{"compound": "IrPTe", "space_group": "No. 61", "method": "HSEsol", "cell volume V [Å³]": 438.0, "number of formula units Z": 8}
{"compound": "AsSc2Te", "space_group": "No. 166", "method": "r2SCAN", "cell volume V (hexagonal axes) [Å³]": 275.3, "number of atoms in the cell": 12, "volume per atom [Å³]": 22.94}
{"compound": "NbZn4", "space_group": "No. 166", "method": "PET-OMat-S (machine-learned potential)", "cell volume V (hexagonal axes) [Å³]": 239.0, "number of formula units Z": 3}
{"compound": "NiPTe", "space_group": "No. 156", "method": "BEEF-vdW", "cell volume V [Å³]": 58.07, "number of atoms in the cell": 3, "volume per atom [Å³]": 19.36}
{"compound": "Na2NbO6Ta", "space_group": "No. 83", "method": "PBE", "cell volume V (10 atoms) [Å³]": 122.4}
{"compound": "LaScPt2Zn", "space_group": "I-4m2", "method": "HSE06", "cell volume V [Å³]": 209.6, "number of formula units Z": 2}
{"compound": "K2Ti2O5 (potassium dititanate)", "space_group": "No. 12", "method": "SevenNet-0+D3(BJ) (machine-learned potential)", "cell volume V (18 atoms) [Å³]": 281.9}
{"compound": "AgIn5", "space_group": "No. 123", "method": "r2SCAN+SOC", "cell volume V (Z = 1) [Å³]": 145.7}
{"compound": "Al2As2GaP", "space_group": "No. 156", "method": "PBEsol", "cell volume V [Å³]": 131.9, "number of formula units Z": 1}
{"compound": "B5InN5P", "space_group": "No. 38", "method": "PBE+D3(BJ)", "cell volume V (24 atoms) [Å³]": 263.2, "volume per atom [Å³]": 10.97}
{"compound": "HfZr2MoN4", "space_group": "Pmmm", "method": "GAM", "cell volume V [Å³]": 93.63, "number of atoms in the cell": 8}
{"compound": "CoNi2Pt3Si3", "space_group": "No. 44", "method": "r2SCAN", "cell volume V [Å³]": 240.8, "number of atoms in the cell": 18}
{"compound": "VRhCo4", "space_group": "F-43m", "method": "r2SCAN+rVV10", "remark": "doubtful", "cell volume V (Z = 4) [Å³]": 283.8}
{"compound": "CsTlTiO3", "space_group": "Cmcm", "method": "HSEsol", "cell volume V (24 atoms) [Å³]": 469.9}
{"compound": "AgAuBe68", "space_group": "No. 143", "method": "r2SCAN", "cell volume V [Å³]": 579.6, "number of formula units Z": 1, "volume per atom [Å³]": 8.280}
{"compound": "Pd4GeSi", "space_group": "P4mm", "method": "r2SCAN+rVV10", "cell volume V [Å³]": 89.21, "number of formula units Z": 1}